HSE06 + SOC run on Cs2NaTlF6 [Fm-3m], holes (remark: The holes are so heavy that they may hop rather than move in bands, which the calculation assumes) finished: (S²σ/τ)_max at T = 300 K = 15 ×10¹⁰ W/(m K² s), (S²σ/τ)_max at T = 600 K = 18 ×10¹⁰ W/(m K² s), (S²σ/τ)_max at T = 900 K = 19 ×10¹⁰ W/(m K² s)
HSE06 + SOC run on Cu3NbSe3S [R3m], holes finished: (S²σ/τ)_max at T = 300 K = 12 ×10¹⁰ W/(m K² s), (S²σ/τ)_max at T = 600 K = 34 ×10¹⁰ W/(m K² s), (S²σ/τ)_max at T = 900 K = 51 ×10¹⁰ W/(m K² s)